Calculated properties

| Formula | Space group | Theory | k (film, λ = 365 nm) | Film RI at 365 nm |
|---|---|---|---|---|
| La₃MoO₇ | Pmn2₁ | r2SCAN+U with the gap of HSE06, with independent particles | 0.03 | 2.51 |
| Co2MnGe | Fm-3m | r2SCAN, with independent particles | 3.72 | 2.87 |
| Sc₄SnS₂ | Cmcm | r2SCAN, with independent particles | 2.00 | 2.12 |
| BaTaS₃ | P6₃/mmc | r2SCAN, with independent particles | 1.17 | 2.38 |
| BaLa₂Sc₂O₇ | P4₂/mnm | r2SCAN with the gap of HSE06, with independent particles | 0.00 | 2.13 |
| Rh₂WO₆ | P321 | r2SCAN+U with the gap of HSE06, with independent particles | 1.29 | 3.46 |
| Lu₂Se | P6₃/mmc | r2SCAN, with independent particles | 1.19 | 2.41 |
| Mg3Ni2O4(O2) | C2/m | r2SCAN with the gap of HSE06, with independent particles | 0.00 | 2.02 |